First-principles data

Crystal; Symmetry; Functional; Result
YCuS2 (yttrium copper sulfide); No. 62; r²SCAN+rVV10; "G 32 GPa; Young's modulus of elasticity 85 GPa"
VW5Mo4 intermetallic; No. 123; DFT (r2SCAN); "G 134 GPa; Young's modulus of elasticity 349 GPa; Poisson's ratio ν 0.30; crystal density 14.5 g cm⁻³; K 290 GPa; universal anisotropy factor AU 0.18"